BaWO4-II; r2SCAN+rVV10; cell volume V 696.0 Å³; number of atoms in the cell 48; volume per atom 14.50 Å³
Ba3GdRu2O9 [P63/mmc]; r²SCAN; cell volume V (Z = 2) 444.9 Å³; volume per atom 14.83 Å³
BaAs2F8 [C2/m]; PET-MAD-S 1.6+D3(BJ) (machine-learned potential); cell volume V (Z = 2) 320.1 Å³
SbCoNi2O6 [R3]; PBE+U; cell volume V (hexagonal axes, Z = 3) 308.7 Å³; volume per atom 10.29 Å³
CuTi3Sn2(PO4)6 [P1]; r2SCAN+U; cell volume V (36 atoms) 467.3 Å³
Li2Al2SSe3 [C2]; r²SCAN; cell volume V 356.8 Å³; number of formula units Z 2; volume per atom 22.30 Å³
La4MgIn3 [R-3m]; r²SCAN; cell volume V (hexagonal axes) 749.2 Å³; number of atoms in the cell 24; volume per atom 31.22 Å³
NbWSe2Te2 [P-6m2]; rev-vdW-DF2; cell volume V (6 atoms) 140.8 Å³
BiSbS3 [R3m]; LDA; cell volume V (hexagonal axes) 358.2 Å³; number of formula units Z 3
Hf3Al5 [Pmmm]; SevenNet-l3i5 (machine-learned potential); cell volume V (Z = 1) 145.1 Å³
ordered Hg0.75Zn0.25S0.25Te0.75 [Amm2]; PBEsol; cell volume V (16 atoms) 486.1 Å³
Ca3Fe2Hf2SiO12 [I41/acd]; r2SCAN+U; cell volume V (160 atoms) 1997 Å³
Ag5Sn [Cmmm]; SevenNet-l3i5 (machine-learned potential); cell volume V 228.5 Å³; number of formula units Z 2; volume per atom 19.04 Å³
Li4IrO5 [P-1]; r²SCAN; cell volume V (20 atoms) 175.4 Å³
WSe3 [Pm-3m]; GFN1-xTB (tight binding); cell volume V 117.8 Å³; number of formula units Z 1
Ca2HgTe [Cmcm]; r²SCAN; cell volume V 493.8 Å³; number of atoms in the cell 16
Zn4Si2O7(OH)2·H2O [Imm2]; r2SCAN+rVV10; cell volume V 454.4 Å³; number of formula units Z 2; volume per atom 11.36 Å³
PdIn [Cmcm]; vdW-DF3-opt2; cell volume V (Z = 4) 162.3 Å³
TiNb3Mn4 [P4/mmm]; r²SCAN; cell volume V 111.3 Å³; number of atoms in the cell 8
Pb2MnWO6 [C2/m]; r²SCAN; cell volume V (Z = 2) 264.3 Å³
Co3NiSi8 [R-3m]; PBE; cell volume V (hexagonal axes) 470.0 Å³; number of formula units Z 3
Pd3PtB [Immm]; r²SCAN; cell volume V (Z = 4) 275.6 Å³
ZnTl2SiP4 [I-42m]; HSE06; cell volume V (16 atoms) 365.9 Å³
galaxite (MnAl2O4); r²SCAN (remark: not the ground state); cell volume V 550.5 Å³; number of formula units Z 8